Calculated properties

- Mg2SnZn3 [P63/mmc, #194]: r2SCAN absolute value of the nuclear quadrupole coupling constant of zinc 22.4 MHz, position of the highest-frequency peak in the zinc NQR spectrum 6.67 MHz, Vzz at the Sn nucleus 18.3 ×10²¹ V/m², asymmetry parameter of the electric field gradient at Sn 0.00
- manganese ditelluride [Cmce, #64], -0.8% biaxial strain in the (001) plane: r2SCAN+rVV10 net magnetization 1.05 μB per atom
- Al0.875Ga0.125As0.75Sb0.25/Al0.625Ga0.375P0.5Sb0.5 on InP(001): HSE06 + spin-orbit coupling hole barrier from the first layer into the second layer -0.154 eV, calculated band gap of the first layer 1.506 eV, calculated band gap of the second layer 1.331 eV
- cubic TbHg(111)/rhombohedral B6O(10-11) stack: r2SCAN+rVV10 with HSE06 band edges (remark: this method failed a lab check: a barrier's change between two metals on one substrate; 4f levels left out) electron injection barrier 0.68 eV, hole injection barrier 2.12 eV
- BaGaZn2 [R-3m, #166]: r2SCAN ε2 at 0.5 eV excluding the intraband (Drude) term 48, ε2 at 0.75 eV excluding the intraband (Drude) term 31, ε2 at 1 eV excluding the intraband (Drude) term 20, ε2 at 1.25 eV excluding the intraband (Drude) term 16, ε2 at 1.5 eV excluding the intraband (Drude) term 17, ε2 at 2 eV excluding the intraband (Drude) term 13
- Li2NbTe4V [P-6m2, #187]: HSE06 (remark: doubtful) hole effective mass mh* harmonically averaged over directions 0.516 m₀
- FeS12Ti6 [C2/m, #12]: r2SCAN stiffness coefficient c46 -10.1 GPa
- AgC2N2H4S [P-1, #2]: r2SCAN+rVV10 hydrostatic pressure coefficient of the energy gap 10.1 meV/GPa, calculated volumetric deformation potential of the energy gap -0.22 eV, calculated change in the smallest direct energy gap per unit volumetric strain 0.48 eV, bulk modulus B 21.6 GPa
- TiN(111)/GaN(10-10) interface with interstitial H, 0.76×10¹⁴ per cm²: r2SCAN (remark: the contact is strongly strained; the reference site may not be converged; an idealized interface; this method failed its lab check on Si and Ge) interface segregation energy with respect to a bulk-like site in GaN -3.66 eV, interface segregation energy with respect to a bulk-like site in TiN -3.53 eV
- ordered Hf0.5Zr0.5O2 [P-1, #2], O(1s) photoemission peak, reference: IrO2, in space group 136: r2SCAN EB measured from E_VBM 528.00 eV, core-level shift -2.00 eV, initial-state contribution to the binding energy shift -3.58 eV, BE shift due to core-hole screening 1.57 eV
- Bi2CaLa3 [P-4m2, #115]: r2SCAN+rVV10 number of 6p electrons per bismuth atom in filled states 3.8, DOS-weighted average of E − EF over occupied Bi 6p states -2.56 eV
- Ca2O8Sn3 [C2/m, #12]: r2SCAN net magnetization 0.00 μB per atom
- C16H8Cl2Cu2N4O2 [P-1, #2]: r2SCAN+rVV10 density-of-states mass of conduction electrons 5.7 m₀, Nc at room temperature 3.5e+20 per cm³, spacing of the two lowest CBs 1.28 eV, mh* 11 m₀, hole DOS effective mass 8.5 m₀, Nv at room temperature 6.2e+20 per cm³
- Ti5Ga2Si2 [Cmce]: r2SCAN ΔHf -0.62 eV per atom
- half-Heusler YNiBi [F-43m]: HSE06 calculated band gap 0.31 eV
- I6Li3Lu [C2, #5]: r2SCAN+rVV10 mean Bader charge on lithium atoms 0.91 e, mean Bader charge on lutetium atoms 1.93 e, mean Bader charge on iodine atoms -0.78 e
- Ba2Ge2Te5 [Pna21], Te vacancy, site 4a at 0.08 0.7 0.55: HSE06 (remark: further charges may be stable; From another starting structure this defect rearranged the whole cell, so a lower form exists, its energies are upper limits, and its levels may be wrong) trap level Et − Ev (2+/0) 0.50 eV, trap depth Ec − Et (2+/0) 0.84 eV
- Ag8SbSn2 [C2/m, #12]: PBEsol ΔHf 0.07 eV per atom
- Al3B2As5 [Imm2]: PET-OMat-S+D3(BJ) (machine-learned potential) Debye temperature from elastic constants 454.8 K
- LaYRh2B2N2 [P4mm]: r2SCAN mean Bader charge on lanthanum atoms 1.77 e, mean Bader charge on yttrium atoms 1.94 e, mean Bader charge on rhodium atoms -0.56 e, mean Bader charge on boron atoms 0.76 e, mean Bader charge on nitrogen atoms -2.05 e
- F3HSr [P21/c, #14]: r2SCAN valence-band hole effective mass at an angle of 4° to c 9.7 m₀, m*h,b 28 m₀
- B4HfTa2 [Immm, #71]: r2SCAN Vzz at the Hf nucleus 7.24 ×10²¹ V/m², asymmetry parameter of the electric field gradient at Hf 0.00, absolute value of the nuclear quadrupole coupling constant of hafnium 590 MHz, position of the highest-frequency peak in the hafnium NQR spectrum 126 MHz, Vzz at the Ta nucleus 9.64 ×10²¹ V/m², asymmetry parameter of the electric field gradient at Ta 0.09
- EuP2Pa [R-3m, #166]: r2SCAN bare plasma frequency ωpl 1.82 eV, root-mean-square Fermi velocity 1.99 ×10⁵ m/s, figure of merit ρ0λ 32.0 ×10⁻¹⁶ Ω m², smallest principal plasma frequency 1.72 eV, plasma frequency along the direction where it is highest 2.01 eV, resistivity × MFP along the best axis 27.1 ×10⁻¹⁶ Ω m²
- Bi3Te4 [R-3m], (10-11) surface, ending in Bi over Te, Te, Bi and Te: r2SCAN+rVV10 specific surface energy 0.40 J/m²
- Rh2Ga9 [P21/c]: r2SCAN number of 4d electrons per rhodium atom in filled states 8.3, DOS-weighted average of E − EF over occupied Rh 4d states -3.38 eV, number of 4s electrons per gallium atom in filled states 1.1, DOS-weighted average of E − EF over occupied Ga 4s states -6.32 eV, number of 4p electrons per gallium atom in filled states 1.9, DOS-weighted average of E − EF over occupied Ga 4p states -4.20 eV
- cubic KMgH3(110)/tetragonal SnO2(100): r2SCAN+rVV10 with HSE06 band edges hole barrier from the film into the substrate 1.20 eV, electron barrier from the substrate into the film 1.97 eV
- CuS7SiSm3 [P63, #173]: r2SCAN Raman shift of the strongest line 399 cm-1, area fraction of the most intense Raman line in per cent 27, scattering efficiency of the strongest Raman line 390 ×10⁻⁹ per cm per sr, total Raman scattering efficiency 1500 ×10⁻⁹ per cm per sr, directionally averaged high-frequency permittivity 6.85
- BFe4Lu [P6/mmm, #191]: r2SCAN stiffness coefficient c11 281 GPa, stiffness coefficient c12 94.4 GPa, stiffness coefficient c13 96.8 GPa, stiffness coefficient c33 315 GPa, stiffness coefficient c44 88.8 GPa
- Sc4CO3 [Pm-3m]: r2SCAN density of states at the Fermi level 0.29 per eV per atom
- Ag3NbTe4 [P-43m, #215], at 300 K: r2SCAN+rVV10 50% thermal conductivity accumulation frequency at 100 nm grain size 26 cm-1, 90% thermal conductivity accumulation frequency at 100 nm grain size 51 cm-1
- K2Mo2O11Se2 [Pnma, #62]: r2SCAN ⟨V_Bader⟩(K) 18.9 Å^3, ⟨V_Bader⟩(Mo) 9.1 Å^3, ⟨V_Bader⟩(Se) 16.3 Å^3, ⟨V_Bader⟩(O) 15.1 Å^3
- Mg2Pb2Se5Zn [Imm2, #44]: r2SCAN ΔHf -0.87 eV per atom